Simulation summary

La₂Al₂Ge (Cmcm) by DFT-PBEsol → cell volume 498.5 Å³, number of formula units Z 4
C7H7KO6S (P-1) by r²SCAN+rVV10 → cell volume 456.7 Å³, number of atoms in the cell 44
PdSe (Fm-3m) by SevenNet-l3i5 (machine-learned potential) → cell volume 151.3 Å³, number of formula units Z 4
HgPb (R-3m) by MACE-MPA-0 (machine-learned potential) → cell volume (hexagonal axes) 173.2 Å³, number of formula units Z 3, volume per atom 28.87 Å³
Li3Sr2NbP4 (P-3m1) by DFT-r2SCAN → cell volume (Z = 2) 445.6 Å³
VWIr₁₀ (Imm2) by DFT-PBEsol → cell volume 337.5 Å³, number of atoms in the cell 24, volume per atom 14.06 Å³
Cu₃SiTe₄ (I-42m) by HSEsol → cell volume 399.5 Å³, number of atoms in the cell 16
WTaC₂ (Imm2) by DFT-PBE → cell volume 88.31 Å³, number of formula units Z 2
CoNi3Si8 (Cmmm) by GFN1-xTB (tight binding) → cell volume 349.0 Å³, number of formula units Z 2, volume per atom 14.54 Å³
Co (Fm-3m) by DFT (LDA) (remark: doubtful) → cell volume (4 atoms) 38.56 Å³, volume per atom 9.641 Å³
NaNi₂As₂ (R-3) by r²SCAN+rVV10 → cell volume (hexagonal axes, Z = 9) 897.3 Å³, volume per atom 19.94 Å³
Rb₂N₂Cl (Pmmm) by DFT-r2SCAN → cell volume (5 atoms) 144.9 Å³
TiMoTaC3 (C2) by DFT-PBEsol → cell volume 124.0 Å³, number of atoms in the cell 12
MgSb₂Te₂ (R-3m) by r²SCAN+rVV10 → cell volume (hexagonal axes) 433.6 Å³, number of atoms in the cell 15
In4Ga2P3Sb3 (Pmm2) by DFT-HSE06 → cell volume 337.3 Å³, number of atoms in the cell 12, volume per atom 28.11 Å³
Ge₃Si₅ (Pmm2) by DFT-PBEsol → cell volume 168.8 Å³, number of formula units Z 1
CuCoCl3I (P1) by MACE-MPA-0 (machine-learned potential) → cell volume 190.9 Å³, number of formula units Z 1
NaCaIrH₆ (P4₂/mmc) by DFT-HSE06 → cell volume (18 atoms) 186.6 Å³, volume per atom 10.37 Å³
YAgMg (P-62m) by DFT-PBEsol → cell volume (Z = 3) 203.5 Å³
W2Mo2S2Te5Se (Cm) by rev-vdW-DF2 → cell volume 563.9 Å³, number of formula units Z 2
Ti₄C₃O (Pm-3m) by DFT-r2SCAN → cell volume (8 atoms) 79.68 Å³
YRuSn₂ (Cmcm) by DFT-PBEsol → cell volume 337.8 Å³, number of formula units Z 4
Na₂GeB₃ (R-3m) by DFT-r2SCAN → cell volume (hexagonal axes) 541.8 Å³, number of atoms in the cell 36
SiGe (Pmma) by DFT-PBE → cell volume (4 atoms) 88.46 Å³, volume per atom 22.12 Å³